Calculated properties

formula, space group, functional, plasma frequency [eV], rms band velocity at the Fermi level [×10⁵ m/s], ρ0 × λ [×10⁻¹⁶ Ω m²], minimum plasma frequency [eV], max. plasma freq. [eV], resistivity–mean free path product along the best axis [×10⁻¹⁶ Ω m²]
Hf3TiSb2As2, P3m1, DFT (r2SCAN), 2.29, 3.73, 38.6, 1.85, 2.48, 33.2